Calculated properties

When BaPbZrHfO₆ [I4̄, No. 82] is calculated with MACE-MPA-0+D3(BJ) (machine-learned potential), the cell volume is 290.6 Å³ and the number of atoms in the cell is 20.
We ran LDA on WZ AlAs and found that its cell volume (Z = 2) is 89.17 Å³ and its volume per atom is 22.29 Å³.